Simulation summary

rhombohedral InTiSe2 (R3m, No. 160)
functional: r²SCAN
ΔEf: -0.96 eV per atom

orthorhombic Ca3PbTe4 (Pmmm, No. 47)
functional: r2SCAN+rVV10
hull distance: 12 meV per atom
E_coh per atom: 4.03 eV per atom
mass density: 5.32 g cm⁻³
E_form (SOC): -1.524 eV per atom

Mg2InWO6 (P1)
functional: r2SCAN+U
upper-bound estimate of the polarization reversal barrier Eb: 92.3 meV per atom

monoclinic Ba3RhO6 (C2/m, No. 12)
functional: r²SCAN
calculated band-gap energy: 0.52 eV

monoclinic TaNbO5 (P2_1/c, No. 14)
functional: r²SCAN
cohesive energy per atom with spin-orbit coupling (SOC): 6.91 eV per atom

monoclinic hafnium(IV) oxide (P2_1/c, No. 14), calcium-nitrogen pair (Ca_Hf–N_O)
functional: r²SCAN
remark: the host may rearrange around Ca_Hf–N_O(+4); Ca_Hf–N_O(+4) may not be converged
transition level (4+/3+) above Ev: -0.24 eV

orthorhombic BaCa2(CO3)2F2 (Cmcm, No. 63)
functional: r²SCAN
phonon free energy at 50 K: 86 meV per atom
phonon free energy at 100 K: 85 meV per atom
phonon free energy at 200 K: 74 meV per atom
phonon free energy at 298 K: 57 meV per atom
phonon free energy at 600 K: -30 meV per atom
phonon free energy at 1000 K: -196 meV per atom

rhombohedral CsS3F (R3m, No. 160)
functional: LAK
electron effective mass m*: 3.87 m₀

CaAu2ZnGa (I-4m2)
functional: r²SCAN
minimum Au–Ga interatomic distance: 2.61 Å
minimum Au–Zn interatomic distance: 2.61 Å
minimum Ca–Au interatomic distance: 3.22 Å

Cs8Ag3 (P-3m1)
functional: r²SCAN
mass density: 2.34 g cm⁻³
E_coh per atom: 1.25 eV per atom

K2Zr(BO3)2 (R-3m), interstitial Zr
functional: r2SCAN with HSE06 band edges
remark: further charges may be stable
zero-phonon line for electron capture in charge state +3: 2.72 eV
dFC (electron capture, initial charge state +3): 1.02 eV
mean phonon energy of the q → q − 1 electron-capture transition with q = +3: 60 meV
classical energy barrier to non-radiative electron capture by the defect in charge state +3: 0.71 eV
emission peak energy for radiative electron capture in charge state +3: 1.70 eV
emission FWHM at 300 K for electron capture in charge state +3: 0.64 eV

BaTaN2 (Cmce)
functional: r²SCAN
electron effective mass along c: 0.49 m₀
electron mass parallel to the a-axis: 0.68 m₀
electron effective mass along [010]: 14 m₀